Calculated properties

RhPt2Pd (P4/mmm)
functional: LDA
unit cell volume (Z = 1): 57.10 Å³

FeNi2B2 (C2/m)
functional: GGA-PBEsol
conventional cell volume (Z = 2): 85.17 Å³

Pb1 Se1 Sn1 Te1 (Pmm2, orthorhombic)
functional: SevenNet-l3i5 (machine-learned potential)
volume of the unit cell (Z = 1): 130.9 Å³

Ca2 Co5 Si4 (Fmmm, orthorhombic)
functional: r²SCAN
unit cell volume: 648.1 Å³
number of formula units Z: 4

Cr1 Hf1 N2 (P-6m2, hexagonal)
functional: GGA-PBEsol
unit-cell volume: 39.06 Å³
number of atoms in the cell: 4

As1 Bi3 Tl4 (P-43m, cubic)
functional: SevenNet-0 (machine-learned potential)
volume of the conventional unit cell: 322.4 Å³
number of formula units Z: 1

Sn2GeSiO8 (Cmmm)
functional: PET-OMAD-S (machine-learned potential)
cell volume V: 248.2 Å³
number of formula units Z: 2

Te4 V3 (P6<sub>3</sub>/m, hexagonal)
functional: r2SCAN+SOC
cell volume V (Z = 2): 328.7 Å³

As1 Ga3 P2 (P3m1, trigonal)
functional: LDA
cell volume V (Z = 1): 122.1 Å³

Ba1 Ca1 O8 S2 (P-3m1, trigonal)
functional: r²SCAN
unit cell volume: 191.0 Å³
number of atoms in the cell: 12

Ag1 Br4 Co1 Cu1 (I-4, tetragonal)
functional: HSE
unit cell volume (14 atoms): 412.4 Å³

Na2YAgI5Br (P1)
functional: GGA-PBEsol
unit-cell volume (10 atoms): 365.6 Å³

Bi4 Nb10 O36 Tc1 Te1 (P-1, triclinic)
functional: r²SCAN
unit cell volume (52 atoms): 665.1 Å³

C1 Li2 S3 (C2/m, monoclinic)
functional: GGA-PBE
cell volume V (24 atoms): 470.5 Å³
volume per atom: 19.60 Å³

Al2 Ir1 Pt1 (I-4m2, tetragonal)
functional: SevenNet-l3i5 (machine-learned potential)
unit-cell volume (8 atoms): 115.2 Å³
volume per atom: 14.41 Å³

Au1 Cl6 Cs1 Si2 (Pa-3, cubic)
functional: r²SCAN
cell volume: 1208 Å³
number of formula units Z: 4
volume per atom: 30.20 Å³

Co1 Cu2 Ti1 (Fmmm, orthorhombic)
functional: BEEF-vdW
cell volume: 199.9 Å³
number of formula units Z: 4

B2 RuZr
functional: r²SCAN
volume of the unit cell (Z = 1): 34.64 Å³
volume per atom: 17.32 Å³

Ba1 Ca1 Nb2 O6 (Fm-3m, cubic)
functional: MACE-MPA-0 (machine-learned potential)
unit cell volume: 549.2 Å³
number of atoms in the cell: 40
volume per atom: 13.73 Å³

Mg1 O4 Ru1 (P2<sub>1</sub>/c, monoclinic)
functional: SevenNet-l3i5 (machine-learned potential)
cell volume: 132.5 Å³
number of atoms in the cell: 12

Bi4 Gd1 Mg5 (P-3m1, trigonal)
functional: r2SCAN+rVV10
cell volume V: 284.2 Å³
number of atoms in the cell: 10

Ir1 Nb1 Ru1 (P6<sub>3</sub>/mmc, hexagonal)
functional: r²SCAN
cell volume: 92.03 Å³
number of atoms in the cell: 6
volume per atom: 15.34 Å³

Al4 P2 S3 (P-6m2, hexagonal)
functional: PET-OMAD-S (machine-learned potential)
cell volume (Z = 1): 167.0 Å³

As1 C2 Ta3 (P6<sub>3</sub>/mmc, hexagonal)
functional: r²SCAN
unit cell volume (Z = 2): 156.5 Å³
volume per atom: 13.04 Å³

Sb1 Te3 (P-3m1, trigonal)
functional: optB86b-vdW
unit cell volume (8 atoms): 264.7 Å³
volume per atom: 33.09 Å³

F6 Ni1 Pu1 Tl1 (P-31c, trigonal)
functional: r2SCAN+U
unit cell volume: 336.1 Å³
number of atoms in the cell: 18
volume per atom: 18.67 Å³

Cu5 Pt1 (C2/m, monoclinic)
functional: EAM (force field)
remark: doubtful: it relaxed to a cell whose proportions differ from the given one's by over 8%
unit-cell volume (12 atoms): 141.5 Å³
volume per atom: 11.79 Å³

Al1 Sb1 (I-4m2, tetragonal)
functional: PET-OMAD-S (machine-learned potential)
unit cell volume (4 atoms): 90.57 Å³

YRhGaSb3 (Cmcm)
functional: r2SCAN+rVV10
volume of the unit cell: 530.4 Å³
number of atoms in the cell: 24

Ce1 N1 (Fm-3m, cubic)
functional: TPSS
volume of the unit cell (Z = 4): 127.6 Å³

Mo5 Ti2 V2 (P1, triclinic)
functional: r²SCAN
unit cell volume: 272.9 Å³
number of atoms in the cell: 18

HfZrTiS6 (R3)
functional: r2SCAN+D3(BJ)
unit-cell volume (hexagonal axes, Z = 3): 577.6 Å³